Calculated properties

C16H19OP (P21) by r²SCAN+rVV10 → ΔE_f -0.14 eV/atom
Fe2TaTe3 (P21/m) by r²SCAN+rVV10 → Fe-3d N(E_F) per eV per Fe atom 0.32, Ta-5d N(E_F) per eV per Ta atom 0.27, Te-5s N(E_F) per eV per Te atom 0.003, Te-5p N(E_F) per eV per Te atom 0.077
K6CdO4 (P63mc) by r²SCAN → static relative permittivity 9.2
K2Cu2Te5 (Cmcm) by r²SCAN+rVV10 → Te 5p electron count per atom (filled states) 4.5, occupied Te 5p band centre relative to E_F -2.84 eV
CrPt2 (Cm), lattice fixed to that of CrIr2 by HSE → density of states within about 0.2 eV of the Fermi energy 0.496 states/eV per atom, spin polarisation near the Fermi level 20.77 %, highest spin moment of any atom 3.434 Bohr magnetons
Y2ScIn3Se6 (C2/m), (010) surface, 18.0 Å film by LDA → calculated band-gap energy 0.58 eV
NH3 (P213) by r²SCAN+rVV10 (remark: without LO-TO splitting) → highest Γ-point phonon frequency 3505 cm⁻¹
(H6IO6)(HSO4) (P-1) by r²SCAN+rVV10 → stiffness matrix element C24 -3.0 GPa, stiffness matrix element C25 -1.9 GPa, stiffness matrix element C26 -1.8 GPa, stiffness matrix element C34 -3.3 GPa, stiffness matrix element C35 -1.2 GPa, stiffness matrix element C36 -2.4 GPa
WI2Cl2 (Cmmm) by r²SCAN+U+rVV10 → net magnetic moment μ 0.40 μ_B/atom
ordered Mg0.25Hg0.75Te (I-42m) by r²SCAN+rVV10 and r²SCAN → maximum longitudinal piezoelectric stress coefficient 0.10 C/m², maximum longitudinal piezoelectric strain coefficient 2.7 pC/N, largest shear piezoelectric modulus d 4.8 pC/N, absolute hydrostatic piezoelectric constant d_h 0.0 pC/N, longitudinal piezoelectric g constant maximised over direction 17.5 mV m/N, largest squared electromechanical coupling coefficient for thickness vibration 0.1 %
La2AgAu6 (P-3m1) by r²SCAN → La 5d electron count per atom (filled states) 2.1, occupied La 5d band centre relative to E_F -3.07 eV, La 4f electron count per atom (filled states) 0.2, occupied La 4f band centre relative to E_F -2.77 eV, Ag 4d electron count per atom (filled states) 9.8, occupied Ag 4d band centre relative to E_F -4.66 eV
Ca2EuBi2 (P-3m1) by HSE → calculated smallest direct gap 1.30 eV
double perovskite Ba2DyReO6 by r²SCAN → g(E_F) 0.41 per eV per atom
Zr2Ni3CuAl2 (P3m1) by r²SCAN → free-carrier plasma frequency 3.42 eV, Fermi velocity v_F (rms) 4.29 ×10⁵ m/s, ρ_0 × λ 18.9 ×10⁻¹⁶ Ω m², minimum plasma frequency 2.14 eV, maximum Drude plasma frequency 3.90 eV, ρλ along the most favorable axis 14.9 ×10⁻¹⁶ Ω m²
Ag2AuTe2 (C2/m) by r²SCAN+rVV10 → mean atoms-in-molecules (AIM) charge on Ag 0.15 e, mean atoms-in-molecules (AIM) charge on Au -0.20 e, mean atoms-in-molecules (AIM) charge on Te -0.05 e
Ba4SnI4 (C2/m) by r²SCAN+rVV10 → mean atoms-in-molecules (AIM) charge on Ba 1.35 e, mean atoms-in-molecules (AIM) charge on Sn -2.14 e, mean atoms-in-molecules (AIM) charge on I -0.81 e
ScZr3N4 (Pm-3m) by OFR2 → average volume per atom 11.8 Å^3/atom
CaSiN2 (Pbca), at 600 K by r²SCAN → phonon frequency below which 50% of the heat is carried 70 cm⁻¹, phonon frequency below which 90% of the heat is carried 535 cm⁻¹
CaCuO2 (P4/mmm) by PBEsol+DMFT at 600 K → proportion of states on the magnetic ions at the poorer edge of the DMFT band gap, defined as 0 if the gap is absent or set by a broad band 0.00 %
P-62m Pd2Ge(10-11) on P63/mmc C(0001) by r²SCAN+rVV10 → ideal work of separation 0.59 J/m², closest atomic contact across the interface 2.39 Å, Φ(Pd2Ge) − Φ(C) 0.24 eV
BaGeIrO6 (P312), at 300 K by r²SCAN → phonon frequency below which 50% of the heat is carried 60 cm⁻¹, phonon frequency below which 90% of the heat is carried 162 cm⁻¹
inverse Heusler Mn2CoSi (F-43m) by r²SCAN → saturation magnetization 0.78 T, spin polarization at E_F 100 %
YCo2Al5 (Immm) by r²SCAN → interband contribution to ε_2 at 3 eV 16, interband contribution to ε_2 at 5 eV 9.7
C12H9BBr6MoN4O2 (P-1) by r²SCAN+rVV10 → main component V_zz of the EFG tensor at Mo -10.8 ×10²¹ V/m², EFG asymmetry parameter η at the Mo site 0.27, absolute value of eQV_zz/h at the molybdenum nucleus 5.74 MHz, position of the highest-frequency peak in the molybdenum NQR spectrum 1.70 MHz, main component V_zz of the EFG tensor at B -1.69 ×10²¹ V/m², EFG asymmetry parameter η at the B site 0.50